Simulation summary

orthorhombic Cs2Rb [Fmmm, #69] / PET-OMat-S (machine-learned potential) / conventional cell volume (12 atoms): 1297 Å³
MgAl8 [I4/mmm] / HSE12s / conventional cell volume: 303.4 Å³ / number of formula units Z: 2